## KV2O4(SeO3) (Pnma, No. 62)
r2SCAN+U results
hole mass (along b): 21 m_e

## BaAg4Se3 (Cmcm, No. 63)
DFT-r2SCAN results
hole mass (along a): 0.14 m_e
hole mass (along c): 1.2 m_e
hole mass (along b): 1.7 m_e

## Tl2Ba2S3 (C2/m, No. 12)
r2SCAN+rVV10 results
hole mass (at 11° from the normal to the bc plane): 0.36 m_e
hole mass (along b): 0.53 m_e
hole mass (at 11° from c): 2.1 m_e

## La2MoTe3O12 (Pnma, No. 62)
DFT-r2SCAN results
hole mass (along a): 5.0 m_e
hole mass (along b): 11 m_e
hole mass (along c): 31 m_e